Task: estimate the AM05 result for NaRbCsP [P6$_3$mc].
Answer: volume of the unit cell 290.6 Å³, number of formula units Z 2 and volume per atom 36.33 Å³